{"formula": "AlAgSr", "sg": "#14", "xc": "r²SCAN", "remark": "metallic, and in good metals electrons carry most of the heat", "K/μ": 2.51, "vl [km/s]": 3.69, "transverse elastic wave velocity vt [km/s]": 1.88, "Debye velocity [km/s]": 2.11, "θ_Debye [K]": 212, "κph,min [W/m-K]": 0.47}
{"formula": "perovskite potassium nickel trifluoride", "sg": "#221", "xc": "PBE+U", "a-axis length [angstrom]": 4.099, "expt.": "a = 4.011 Å (cubic, single crystal, 295.6 K, X-ray Bond technique)"}